Calculations on cubic Rh5NiSe8 (F-43m) with DFT (r2SCAN) yield a unit cell volume of 1074 Å³, a number of atoms in the cell of 56 and a volume per atom of 19.17 Å³.

Calculations on orthorhombic Mg2NiO5B (Pbam) with r²SCAN+U yield a unit cell volume (Z = 4) of 329.8 Å³.

With DFT-PBEsol, we obtain for triclinic Mg2Na4SeS3 (P1) a unit cell volume of 506.1 Å³ and a number of formula units Z of 2.

With DFT (r2SCAN), we obtain for triclinic BiLi2PF12 (P-1) a unit cell volume (16 atoms) of 193.7 Å³.